Computed values

[rev-vdW-DF2] AsCuLi₂ [P6₃/mmc, No. 194]: total magnetic moment per formula unit = 0.00 μB
[r2SCAN] TcCo2Ru [P3m1] (remark: the magnetic order is undecided): total magnetic moment per formula unit = 3.39 μB
[r2SCAN] Nb₃RbS₆ [P3̄m1, No. 164] (remark: the magnetic order is undecided): total magnetic moment per formula unit = 0.19 μB
[r2SCAN] CuMg₆Pt₅ [P2/m, No. 10]: total magnetic moment per formula unit = 0.00 μB
[MS2] rutile-type F₂Ni (remark: in its own antiferromagnetic order): total magnetic moment per formula unit = 0.00 μB
[PBEsol] MgMnPt₂ [Cmmm, No. 65] (remark: doubtful: it relaxed to a cell whose proportions differ from the given one's by over 8%; other calculations of this phase find no net moment): total magnetic moment per formula unit = 4.29 μB
[HSE06] GaIr₂Mn [P4/mmm, No. 123] (remark: other calculations of this phase find no net moment): total magnetic moment per formula unit = 4.50 μB
[r2SCAN] EuHg [Pm3̄m, No. 221]: total magnetic moment per formula unit = 0.00 μB
[PBE] CoFe₂MnNi₂ [P2/m, No. 10] (remark: another spin order may be lower): total magnetic moment per formula unit = 11.79 μB
[SOGGA] CuO₃Si [Pmma, No. 51] (remark: not the ground state): total magnetic moment per formula unit = 1.00 μB
[r2SCAN] CoMnNaRbSe₃ [P2₁/m, No. 11]: total magnetic moment per formula unit = 0.00 μB
[r2SCAN] CuBS2 [P63/m]: total magnetic moment per formula unit = 0.00 μB
[r²SCAN+rVV10] AsB₅P₄ [I4̄m2, No. 119]: total magnetic moment per formula unit = 0.00 μB
[r²SCAN+U] Ni₂O₅Sr₃ [Immm, No. 71]: total magnetic moment per formula unit = 0.00 μB
[r²SCAN+rVV10] IrLu₂Si₃ [P6/mmm, No. 191]: total magnetic moment per formula unit = 0.00 μB
[PBE] O₆Pb₂RuSn [I4/m, No. 87] (remark: another spin order may be lower): total magnetic moment per formula unit = 2.01 μB
[r²SCAN+rVV10] Cd₂F₆Hg [P3₁12, No. 151]: total magnetic moment per formula unit = 0.00 μB
[r2SCAN] Au₄SrZn₂ [I4/mmm, No. 139]: total magnetic moment per formula unit = 0.00 μB
[HSEsol] CdP₄Zn [P4₁, No. 76]: total magnetic moment per formula unit = 0.00 μB
[r2SCAN] H₄Li₄Rh [I4/m, No. 87]: total magnetic moment per formula unit = 0.00 μB
[r²SCAN+rVV10] Er₂HfS₅ [C2/m, No. 12] (remark: 4f moments left out): total magnetic moment per formula unit = 0.00 μB
[r²SCAN+rVV10] PbTa2S2 [P-3m1]: total magnetic moment per formula unit = 0.00 μB
[r2SCAN] AlCu₂MnO₄ [P3̄m1, No. 164] (remark: another spin order may be lower): total magnetic moment per formula unit = 4.0 μB
[r2SCAN] Co₂Fe₃Ir₄ [C2/m, No. 12]: total magnetic moment per formula unit = 0.00 μB